We ran r2SCAN+rVV10 on melt-quenched amorphous Al–Zn–Si–O (16.5 at.% Al, 15.2 at.% Zn, 9.5 at.% Si and 58.8 at.% O) (remark: a learned potential made the glass) and found that its gravimetric density is 3.688 g/cm³, its Young's modulus (Y) is 103.720 GPa, its mean number of nearest neighbours around a cation is 4.260, its mean bond length ⟨d⟩ is 1.831 Å and its energy of formation from the elements is -2.644 eV atom⁻¹.